First-principles data

At the PBEsol level, ScHf$_{5}$ (P-62m) shows a volume of the unit cell of 130.3 Å³ and a number of atoms in the cell of 6. At the MEAM (force field) level, L12 AlCo$_{3}$ shows a unit cell volume (Z = 1) of 47.74 Å³. At the RPBE level, RuCoNiSi6 (Imm2) shows a unit-cell volume of 253.1 Å³, a number of formula units Z of 2 and a volume per atom of 14.06 Å³. At the r2SCAN level, MgZnSSe (P3m1) shows a unit cell volume of 90.77 Å³ and a number of atoms in the cell of 4. According to PBEsol, BaNiZnCl$_{6}$ (P312) has a cell volume V of 225.3 Å³, a number of formula units Z of 1 and a volume per atom of 25.03 Å³. At the PBE+SOC level, KI (Fm-3m) shows a unit cell volume (8 atoms) of 367.2 Å³. At the PBE level, NiO (Fm-3m) shows a unit-cell volume of 74.88 Å³, a number of atoms in the cell of 8 and a volume per atom of 9.360 Å³. At the r2SCAN+rVV10 level, Ba$_{2}$SnTeO$_{6}$ (Fm-3m) shows a conventional cell volume of 597.6 Å³, a number of formula units Z of 4 and a volume per atom of 14.94 Å³.